Compound, Space group, Theory, Remark, Magnetic moment [μB/formula unit]
CrSi2-type WAl2, -, r2SCAN meta-GGA, -, 0.00
Cu4CoSn2S7, C2, optB86b-vdW, not the ground state, 3.00